First-principles data

PBEsol gives tetragonal TiCuAl2 (No. 123) a volume of the unit cell (4 atoms) of 57.21 Å³.
r2SCAN predicts that orthorhombic Tl5TaO5 (No. 36) has a volume of the unit cell (88 atoms) of 1788 Å³.
r2SCAN gives α-UCdO4 a volume of the unit cell (hexagonal axes) of 226.5 Å³, a number of formula units Z of 3 and a volume per atom of 12.58 Å³.
r²SCAN+U+rVV10 gives trigonal FeNbO2F4 (No. 156) a volume of the unit cell of 373.7 Å³ and a number of formula units Z of 3.
HSE06 gives trigonal Zn3SSe2 (No. 157) a volume of the unit cell of 264.9 Å³, a number of atoms in the cell of 12 and a volume per atom of 22.07 Å³.
MACE-MPA-0+D3(BJ) (machine-learned potential) gives monoclinic Sb4S3Te3 (No. 8) a volume of the unit cell of 552.6 Å³, a number of formula units Z of 2 and a volume per atom of 27.63 Å³.
r²SCAN+D4 predicts that monoclinic Cd2Si2As3P (No. 5) has a volume of the unit cell of 367.4 Å³, a number of atoms in the cell of 16 and a volume per atom of 22.96 Å³.
HSE06 gives hexagonal ScCuSn (No. 186) a volume of the unit cell (Z = 2) of 115.1 Å³.
r2SCAN gives tetragonal ruthenium disulphide (No. 119) a volume of the unit cell of 422.6 Å³ and a number of formula units Z of 8.
HSE06 predicts that 413 MAX phase Ti4AlN3 has a volume of the unit cell of 177.2 Å³, a number of formula units Z of 2 and a volume per atom of 11.07 Å³.
r²SCAN+SOC predicts that Mo2GaC MAX phase has a volume of the unit cell of 105.9 Å³ and a number of formula units Z of 2.
EAM (force field) gives Ag5Al2 (R-3m) a volume of the unit cell (hexagonal axes, 21 atoms) of 353.3 Å³.